Simulation summary

[PBEsol] Sn6In5 in C2/m, no. 12: smallest interatomic separation = 3.049 Å
[HSE06] SnBa2Te3 in C2/c, no. 15: smallest interatomic separation = 2.955 Å
[r2SCAN] potassium gold(III) chloride in P21/c, no. 14: smallest interatomic separation = 2.301 Å
[HSE06] Pb2SO4F2 in C2/c, no. 15: smallest interatomic separation = 1.469 Å